Formula & Theory & Remark & Spacing [Å] \\
\hline
Pd(111) on Sr-ended SrHfO3(010) (orthorhombic perovskite structure) & r²SCAN+rVV10 & - & 2.35 \\
CuAu(101) on Si3N4(0001) (β-silicon nitride structure) & r²SCAN+rVV10 & - & 1.62 \\
NiAl (110)–diamond-structured C (110) interface & r²SCAN+rVV10 & - & 1.71 \\
Rh (001)–La2SiO5 (100) interface & r²SCAN+rVV10 & - & 2.28 \\
Cr (110)–GaPO4 (01−12) interface & r²SCAN+rVV10 & - & 1.28 \\
Pb (111)–Ta2O5 (111) interface & r²SCAN+rVV10 & - & 2.43 \\
W (110)–MgO (001) interface & r²SCAN+rVV10 & - & 2.53 \\
Al3Sc(111) on Al2O3(0001) (corundum structure) & r²SCAN+rVV10 & - & 2.21 \\
Sc (0001)–CaMoO4 (112) interface & r²SCAN+rVV10 & the interface didn't stay intact & -0.50 \\
Ru (0001)–ZnTiO3 (10−14) interface & r²SCAN+rVV10 & - & 1.60 \\
Pt (111)–rutile-structured SiO2 (110) interface & r²SCAN+rVV10 & - & 2.01 \\
Cd (0001)–SrHfO3 (001) interface & r²SCAN+rVV10 & - & 2.48 \\
CoAl(110) on YF3(111) (β-YF3 structure) & r²SCAN+rVV10 & - & 1.93 \\
CuAu (101)–PbF2 (111) interface & r²SCAN+rVV10 & - & 1.98 \\
In (101)–CaWO4 (112) interface & r²SCAN+rVV10 & - & 1.94 \\
RuAl (110)–LaAlO3 (11−20) interface & r²SCAN+rVV10 & - & 1.61 \\